Simulation summary

monoclinic ZrO2 (space group P21/c), La on Zr's site next to Ta on Zr's site | HSE06 (remark: the host may rearrange around La_Zr–Ta_Zr(+2)) | transition level ε(+2/+1) measured from the VBM 0.31 eV | transition level ε(+2/+1) measured down from the CBM 4.90 eV